Computed values

formula	space group	functional	result
calcium pernitride	I4/mmm, #139	PBE	conventional cell volume (Z = 2) 77.91 Å³
MoTaW₃	I4mm, #107	r²SCAN	conventional cell volume 162.1 Å³; number of formula units Z 2
Au₂MgO₃	P6₃22, #182	r²SCAN	conventional cell volume 306.7 Å³; number of atoms in the cell 24; volume per atom 12.78 Å³
ScZr₄	Imma, #74	r²SCAN	conventional cell volume (Z = 4) 467.6 Å³
O₄PdZn₂	P4₁22, #91	HSE06	conventional cell volume (Z = 4) 306.0 Å³
petedunnite (CaO₆Si₂Zn)	-	SevenNet-l3i5 (machine-learned potential)	conventional cell volume 462.6 Å³; number of formula units Z 4
Cu₃MoO₁₂W₃Y	R3̄, #148	PBEsol	conventional cell volume (hexagonal axes) 643.1 Å³; number of atoms in the cell 60
CdMgO₆Zn₄	Pmm2, #25	PET-OMat-S+D3(BJ) (machine-learned potential)	conventional cell volume (12 atoms) 153.0 Å³; volume per atom 12.75 Å³
Au₂CuZn₆	Immm, #71	r²SCAN	conventional cell volume 283.7 Å³; number of formula units Z 2
AgCoCuSn	Pmmm, #47	HISS	conventional cell volume (Z = 1) 59.03 Å³
Ga4AlP4Sb	Cm	r²SCAN	conventional cell volume 436.5 Å³; number of formula units Z 2; volume per atom 21.82 Å³
Al₅Ta₃	Pmmm, #47	PET-MAD-S 1.6 (machine-learned potential)	conventional cell volume (8 atoms) 128.2 Å³